Calculated properties

Q: What does PBEsol+D3(BJ) give for Na2CdCl4 (sodium cadmium chloride) (Cmmm, orthorhombic) (using the Na2CdBr4 cell parameters)?
A: The lowest ω_opt(Γ) (< 0 if imaginary) is 58.76 cm^-1, the one-third of the trace of the high-frequency dielectric tensor is 2.673 and the long-wavelength refractive index n∞ averaged over polarisation directions is 1.635.

Q: What does r²SCAN give for LaPd2Au4 (I4/mmm)?
A: The bulk modulus K is 130 GPa.

Task: estimate the r2SCAN+rVV10 result for CrTeS (P3m1) (remark: metallic, and in good metals electrons carry most of the heat).
Answer: K/G 2.48, P-wave velocity VP 3.33 km/s, transverse speed of sound 1.71 km/s, Debye sound velocity vD 1.91 km/s, TD 203 K and κ_min 0.48 W/(m K)

Task: estimate the r²SCAN result for Ga3AsS3 (Cm) (remark: signs depend on the cell's orientation).
Answer: d11 coefficient for second-harmonic generation 35.2 pm/V, d32 coefficient for second-harmonic generation -15.8 pm/V, d13 coefficient for second-harmonic generation -15.2 pm/V, d31 coefficient for second-harmonic generation 14.2 pm/V, d33 coefficient for second-harmonic generation 12.5 pm/V and d12 coefficient for second-harmonic generation 2.19 pm/V

Q: What does r²SCAN give for Li2ThSnS4 (P2/m)?
A: The electron density-of-states effective mass is 1.2 m_0, the effective conduction band density of states (300 K) is 3.5e+19 cm⁻³, the splitting between the lowest and second-lowest conduction bands is 0.40 eV, the hole effective mass is 0.73 m_0, the valence band DOS mass is 3.2 m_0 and the effective DOS Nv (T = 300 K) is 1.4e+20 cm⁻³.

Task: estimate the r²SCAN result for 3R-silver aluminate.
Answer: centroid of the Ag-projected phonon DOS 139 cm^-1, centroid of the Al-projected phonon DOS 416 cm^-1 and centroid of the O-projected phonon DOS 504 cm^-1

Q: What does r2SCAN+rVV10 give for CaSnCl6 (calcium tin chloride) (C2/m, monoclinic)?
A: The conduction-band effective mass is 0.74 m_0.

Q: What does r²SCAN give for the Sr-La-Mg compound Sr2LaMg (P4mm, tetragonal)?
A: The average Bader volume of Sr is 37.7 Å³, the average Bader volume of La is 51.2 Å³ and the average Bader volume of Mg is 46.1 Å³.

Q: What does r²SCAN give for Ag2Au9Ge (silver gold germanide) (P4/mmm, tetragonal)?
A: The ρλ along the worst axis is 13.5 ×10⁻¹⁶ Ω m².

Task: estimate the r2SCAN + SOC result for p-type transport in CsDyS2 (cesium dysprosium sulfide) (R-3m, rhombohedral).
Answer: Seebeck coefficient S at T = 900 K and doping concentration 1e+18 cm⁻³ 750 uV/K, Seebeck coefficient S at T = 900 K and doping concentration 1e+19 cm⁻³ 552 uV/K, Seebeck coefficient S at T = 900 K and doping concentration 1e+20 cm⁻³ 358 uV/K and Seebeck coefficient S at T = 900 K and doping concentration 1e+21 cm⁻³ 190 uV/K

Q: What does r²SCAN give for Mg5Ag4Ge (P4/mmm)?
A: The atomic volume is 18.2 Å3/atom.

Task: estimate the PBEsol result for W substituting for Cd in Cu2CdSiS4 (Pmn21) (1 in 4).
Answer: ΔE_sub 3.86 eV

Task: estimate the r2SCAN+rVV10 shifted to the HSE06 gap result for Ba2PtSe (barium platinum selenide) (R-3m, rhombohedral).
Answer: calculated E_onset − Eg 0.10 eV, energy at which direct absorption first reaches 10 per micrometre 2.44 eV, direct optical absorption coefficient α at λ = 589 nm 0.00 per μm and maximum theoretical PV efficiency for a 0.5-micrometer-thick absorber (direct absorption only) 18.7 %

Q: What does r2SCAN+U give for MgMn2F6 (magnesium manganese fluoride) (P42/mnm, tetragonal)?
A: The average manganese spin moment with its induced spin polarisation included is 5 μ_B.

Q: What does r²SCAN give for ordered Sr0.5Ca0.5RuSi (P4mm, tetragonal)?
A: The PDOS(EF) of strontium 4d orbitals per eV per atom of Sr is 0.28, the PDOS(EF) of calcium 3d orbitals per eV per atom of Ca is 0.14, the PDOS(EF) of ruthenium 4d orbitals per eV per atom of Ru is 0.35 and the PDOS(EF) of silicon 3p orbitals per eV per atom of Si is 0.26.

Task: estimate the r2SCAN+rVV10 result for K3AgSe4 (potassium silver selenide) (Immm, orthorhombic).
Answer: Vzz at the Ag nucleus 12.7 ×10²¹ V/m², electric field gradient asymmetry η at the silver nucleus 0.02, Vzz at the Se nucleus 54.8 ×10²¹ V/m² and electric field gradient asymmetry η at the selenium nucleus 0.34

Task: estimate the r2SCAN+rVV10 with HSE06 band edges result for MgAl2O4(100) with a t-ZrO2(001) overlayer.
Answer: valence-band edge of ZrO2 above that of MgAl2O4 0.92 eV and conduction-band edge of ZrO2 above that of MgAl2O4 -0.66 eV

Task: estimate the r2SCAN+rVV10 result for KNa2AuS2 (potassium sodium gold sulfide) (Pnnm, orthorhombic).
Answer: Vzz at the K nucleus 0.64 ×10²¹ V/m², electric field gradient asymmetry η at the potassium nucleus 0.42, absolute value of the nuclear quadrupole coupling constant of potassium 0.935 MHz, K NQR frequency ν_NQR (highest line) 0.481 MHz, Vzz at the Na nucleus -0.69 ×10²¹ V/m² and electric field gradient asymmetry η at the sodium nucleus 0.55

Task: estimate the r2SCAN+U+rVV10 shifted to the HSE06 gap result for RbLiFeBr4 (I-4).
Answer: energy at which direct absorption first reaches 1 per micrometre 3.94 eV, calculated E_onset − Eg 0.28 eV, energy at which direct absorption first reaches 10 per micrometre 5.19 eV, direct optical absorption coefficient α at λ = 589 nm 0.00 per μm and maximum theoretical PV efficiency for a 0.5-micrometer-thick absorber (direct absorption only) 0.2 %

Q: What does r²SCAN give for BaLaGaO4 (barium lanthanum gallium oxide) (P212121, orthorhombic) (evaluated at temperature T = 600 K)?
A: The size of cubic forces relative to harmonic forces in per cent for classical thermal motion is 24, the Γ_4ph as a percentage of Γ_total for heat-carrying phonons is 13 and the percentage of lattice thermal conductivity from wave-like tunnelling is 44.

Q: What does r2SCAN+rVV10 give for Ga3AsTeSe2 (Cm)?
A: The specific isochoric heat capacity cv at T = 298 K is 0.289 J/(g K).

Task: estimate the r²SCAN result for the Mg-Ni-Cu compound MgNiCu (Imma, orthorhombic).
Answer: nearest-neighbour Cu–Cu distance 2.41 angstrom, Ni–Cu nearest-neighbor distance 2.42 angstrom and Mg–Ni nearest-neighbor distance 2.82 angstrom

Q: What does a learned potential give for amorphous Si95Sc5 oxynitride with 8% N?
A: The density (d) is 2.336 g/cm3, the atom density is 69.108 atoms/nm³ and the cation coordination number (average) is 4.036.

Q: What does HSE06 give for the Zn–vacancy complex (Zn_Al–V_Al) in aluminum nitride (remark: Zn_Al–v_Al(+1) can rearrange into a lower defect; Zn_Al–v_Al can rearrange into a lower defect; v_Al can rearrange into a lower defect)?
A: The Eb (positive means attraction) for Zn_Al× + V_Al• -> (Zn_Al–V_Al)• is 0.17 eV.

Task: estimate the r2SCAN with HSE06 band edges result for a N atom occupying an O lattice site in α-magnesium sulfate (Wyckoff position 8g (0.23, 0.46, 0.25)) (remark: further charges may be stable).
Answer: zero-phonon line energy E_ZPL for capture of an electron by the defect with charge 0 4.70 eV, structural relaxation energy after a defect of charge 0 captures an electron 1.55 eV, average vibrational quantum for electron capture by a centre of charge 0 97 meV, Huang–Rhys factor (lower bound) for electron capture in the 0 charge state 16.0, classical NMP barrier (e⁻ capture, initial charge state 0) 1.61 eV and vertical emission energy for radiative electron capture by the 0 state 3.16 eV

Q: What does r²SCAN give for Sc2Fe6Ge3 (P-62m)?
A: The Vzz at the Sc nucleus is 1.04 ×10²¹ V/m², the electric field gradient asymmetry η at the scandium nucleus is 0.53, the absolute value of the nuclear quadrupole coupling constant of scandium is 5.54 MHz, the Sc NQR frequency ν_NQR (highest line) is 1.15 MHz, the Vzz at the Ge nucleus is 5.43 ×10²¹ V/m² and the electric field gradient asymmetry η at the germanium nucleus is 0.33.

Q: What does HSE06 give for Li2Ca3Cl8 (lithium calcium chloride) (Cmce, orthorhombic)?
A: The calculated band gap Eg is 6.94 eV.

Task: estimate the r2SCAN+rVV10 result for K2NaBiCl6 (P21/c).
Answer: energy above the hull (EAH) 18 meV per atom, crystal binding energy relative to isolated atoms 3.22 eV per atom, crystal density 3.09 g/cm3 and energy of formation including the spin-orbit interaction -1.835 eV per atom

Q: What does r²SCAN give for Ca2Si5N8 (Cc, monoclinic) (evaluated at temperature T = 300 K)?
A: The median free path of the heat carriers is 74 nm, the v_median of heat-carrying phonons is 4.7 km/s and the median relaxation time of heat-carrying phonons is 13 ps.

Q: What does PBEsol+DMFT give for Co4Pt5Zn (P4/mmm)?
A: The largest lasting magnetic moment of any d shell in the paramagnetic regime is 1.360 μ_B and the maximum equal-time d-shell moment is 1.835 μ_B.

Task: estimate the r2SCAN+U result for the (110) surface of Ti2VO6 (titanium vanadium oxide) (P42/mnm, tetragonal) (top layer 3 O, then Ti4V2O6, from the bulk band edges).
Answer: E_vac − E_CBM 5.31 eV

Q: What does r2SCAN with HSE06 band edges give for a La atom occupying a Ca lattice site in CaMgSe2 (calcium magnesium selenide) (R-3m, rhombohedral) (growth conditions most conducive to defect formation) (remark: further charges may be stable)?
A: The defect formation energy of the +1 charge state for EF at the valence band edge is -1.93 eV, the defect formation energy of the -1 charge state for EF at the valence band edge is 4.46 eV and the defect formation energy of the -2 charge state for EF at the valence band edge is 8.14 eV.